Simulation summary

r²SCAN run on intermetallic CoNi3Pt12 (P4/mmm) finished: distance between the nearest nickel and platinum atoms = 2.72 Å, distance between the nearest cobalt and platinum atoms = 2.73 Å, nearest-neighbour Pt–Pt distance = 2.73 Å
r²SCAN run on titanium chromium gallium carbide TiCrGaC (P-6m2) finished: distance between the nearest chromium and carbon atoms = 2.00 Å, distance between the nearest titanium and carbon atoms = 2.11 Å, distance between the nearest chromium and gallium atoms = 2.72 Å, distance between the nearest titanium and gallium atoms = 2.80 Å
r²SCAN run on intermetallic Nb12InAl3 (Pmmm) finished: nearest-neighbour Nb–Nb distance = 2.49 Å, distance between the nearest niobium and aluminum atoms = 2.86 Å, distance between the nearest niobium and indium atoms = 2.94 Å
r²SCAN run on Mg1 O8 S2 Sr1 (R-3) finished: distance between the nearest sulfur and oxygen atoms = 1.48 Å, distance between the nearest magnesium and oxygen atoms = 2.08 Å, distance between the nearest strontium and oxygen atoms = 2.79 Å
r²SCAN run on Rb2CaHf3O8 (R3m) finished: distance between the nearest hafnium and oxygen atoms = 2.09 Å, distance between the nearest calcium and oxygen atoms = 2.22 Å, distance between the nearest rubidium and oxygen atoms = 2.73 Å
r²SCAN run on intermetallic Fe2Ni6Rh (C2/m) finished: nearest-neighbour Ni–Ni distance = 2.44 Å, distance between the nearest iron and nickel atoms = 2.45 Å, distance between the nearest nickel and rhodium atoms = 2.53 Å
r²SCAN run on LaSbO4 (I41/a) finished: distance between the nearest antimony and oxygen atoms = 1.89 Å, distance between the nearest lanthanum and oxygen atoms = 2.49 Å
r2SCAN+rVV10 run on In2Te3 (P21/c) finished: distance between the nearest indium and tellurium atoms = 2.75 Å
r2SCAN+rVV10 run on silver palladium bromide Ag6PdBr12 (R-3) finished: distance between the nearest palladium and bromine atoms = 2.51 Å, distance between the nearest silver and bromine atoms = 2.61 Å
r²SCAN run on radium magnesium osmium hydride RaMg2OsH8 (P42/mmc) finished: distance between the nearest osmium and hydrogen atoms = 1.69 Å, distance between the nearest magnesium and hydrogen atoms = 1.96 Å, distance between the nearest radium and hydrogen atoms = 2.72 Å
r²SCAN run on Mg1 O6 Sn1 Te1 (P-31c) finished: distance between the nearest tellurium and oxygen atoms = 1.93 Å, distance between the nearest magnesium and oxygen atoms = 2.04 Å, distance between the nearest tin and oxygen atoms = 2.09 Å
r2SCAN+rVV10 run on cesium lead bromide CsPb3Br7 (C2/m) finished: distance between the nearest lead and bromine atoms = 2.99 Å, distance between the nearest cesium and bromine atoms = 3.49 Å